{"compound": "palladium nickel sulfide PdNi4S8", "space_group": "F-43m", "method": "r2SCAN+rVV10", "unit cell volume [Å³]": 855.4, "number of formula units Z": 4, "volume per atom [Å³]": 16.45}
{"compound": "actinium lead selenide Ac2PbSe", "space_group": "R-3m", "method": "r2SCAN+rVV10", "volume of the unit cell (hexagonal axes) [Å³]": 435.5, "number of formula units Z": 3}
{"compound": "PbSi2N4", "space_group": "I-42d", "method": "SevenNet-0 (machine-learned potential)", "unit-cell volume (Z = 4) [Å³]": 341.8}
{"compound": "titanium chromium carbide TiCrC", "space_group": "R3m", "method": "r²SCAN", "unit cell volume (hexagonal axes, Z = 3) [Å³]": 101.5}
{"compound": "Heusler AlNi2Sc", "method": "r²SCAN", "unit-cell volume (Z = 4) [Å³]": 216.8}
{"compound": "actinium hydride AcH3", "space_group": "Fm-3m", "method": "optB86b-vdW", "unit cell volume (16 atoms) [Å³]": 193.3}
{"compound": "calcium gallium nitride Ca5Ga2N4", "space_group": "Cmce", "method": "GGA-PBEsol", "conventional cell volume (44 atoms) [Å³]": 750.2}
{"compound": "V-Fe compound VFe2", "space_group": "I4/mmm", "method": "GGA-PBEsol", "remark": "doubtful", "cell volume (Z = 2) [Å³]": 68.48}
{"compound": "yttrium nickel thallium germanide Y2Ni3TlGe4", "space_group": "P-4m2", "method": "PET-OMat-S (machine-learned potential)", "volume of the conventional unit cell [Å³]": 177.7, "number of atoms in the cell": 10, "volume per atom [Å³]": 17.77}
{"compound": "palladium silver germanide Pd12Ag3Ge", "space_group": "P4/mmm", "method": "r²SCAN", "volume of the unit cell (16 atoms) [Å³]": 244.5}
{"compound": "yttrium scandium indium nitride Y3Sc2In2N7", "space_group": "I4/mmm", "method": "PET-OMat-S+D3(BJ) (machine-learned potential)", "unit cell volume [Å³]": 367.0, "number of formula units Z": 2}
{"compound": "NbCu2Zn3", "space_group": "P4/mmm", "method": "r²SCAN", "conventional cell volume (Z = 1) [Å³]": 81.39}